* Cs₂NaAsO₄ [P2₁/m]: DFT-r2SCAN maximum polar LO phonon wavenumber 836 cm^-1
* Mg₃CuAg₄ [I4/mmm]: DFT-r2SCAN unscreened Drude ħω_p 8.27 eV, lowest plasmon frequency 8.06 eV, negative of the ratio of the real to the imaginary part of the permittivity at 633 nm 2.7, solar absorptance of an opaque sample 16 %, T_lum (film thickness 10 nm) 43 %, hyperbolic window width 0.00 eV
* LiTl₂CrF₆ [Fm-3m]: r2SCAN+U Cr local moment 2.43 μ_B
* BiZn7O3F13 [P21/m], (40-1) surface: r2SCAN+rVV10 surface IE (semilocal DFT) 8.26 eV, depth of the conduction band minimum below the vacuum level in semilocal DFT 7.30 eV
* Pb/GaSb(001) contact: r2SCAN with HSE06 band edges (remark: this method failed a lab check: a barrier's change between two contacts on one III–V crystal; this method failed a lab check: a barrier's change between two nitrides or other such compounds on Si or Ge) electron injection barrier 0.54 eV, hole injection barrier 0.00 eV
* MgCu₂(110) (Fd-3m)/BeSiN₂(010) (Pna2₁): r2SCAN+rVV10 shortest interfacial contact distance 1.89 Å, interface dipole -0.56 eV
* La₂SnO₅ [Pna2₁]: r2SCAN+rVV10 magnetization M 0.00 μB/atom
* Ba3GeO5 [I4/mcm], temperature: 300: PET-OMAD, anharmonic (SCPH), at 300 K, on a structure that the potential relaxed and DFT didn't SCPH atomic volume at 300 K using a machine learning interatomic potential 17.33 Å3/atom